DFT results

Formula, Symmetry, Theory, Result
NiTeS, Pmn21, r2SCAN meta-GGA, E_hull 112 meV atom⁻¹; crystal binding energy relative to isolated atoms 3.52 eV atom⁻¹; theoretical density 6.21 g/cm3; ΔE_f with SOC -0.224 eV atom⁻¹
BiFe2ScO6, R3, r2SCAN+U, E_hull 56 meV atom⁻¹; theoretical density 6.57 g/cm3; ΔE_f with SOC -2.074 eV atom⁻¹